AgCsF3 [I4/mcm] | HSE06 | calculated smallest direct band-gap energy E_g,dir 1.99 eV
C9H4S4 [C2/c] | r²SCAN+rVV10 | calculated smallest direct band-gap energy E_g,dir 2.11 eV
FFeO3Se [P21/c] | HSE06 | calculated smallest direct band-gap energy E_g,dir 3.76 eV
GaInSe2Te2Zn [C2] | HSE06 | calculated smallest direct band-gap energy E_g,dir 1.76 eV | calculated SOC-corrected band gap 1.59 eV | calculated minimum direct band gap with spin-orbit coupling 1.59 eV
FrO8S2Tl [R-3] | r²SCAN | calculated smallest direct band-gap energy E_g,dir 3.23 eV | calculated SOC-corrected band gap 3.10 eV | calculated minimum direct band gap with spin-orbit coupling 3.21 eV
RbKAsH [Cm] | HSE06 | calculated smallest direct band-gap energy E_g,dir 1.96 eV | calculated SOC-corrected band gap 1.80 eV
Ti9O17 [P-1] | HSE06 | calculated smallest direct band-gap energy E_g,dir 1.30 eV
CaNa2Nb4O8 [P2/c] | HSE06 | calculated smallest direct band-gap energy E_g,dir 2.42 eV | ρ_calc 5.59 g/cm^3 | decomposition energy ΔE_d (compound minus competing phases) 9 meV/atom
InS3Y [P212121] | HSE06 | calculated smallest direct band-gap energy E_g,dir 2.68 eV | calculated SOC-corrected band gap 2.66 eV
ordered Rb0.5Li0.5Br0.5Cl0.5 [Cmcm] | HSE06 | calculated smallest direct band-gap energy E_g,dir 5.98 eV | calculated SOC-corrected band gap 5.91 eV
CuO6P2 [C2/c] | r²SCAN+U | calculated smallest direct band-gap energy E_g,dir 2.48 eV
F4Zr [I41/amd] | HSE06 | calculated smallest direct band-gap energy E_g,dir 8.06 eV | calculated SOC-corrected band gap 8.06 eV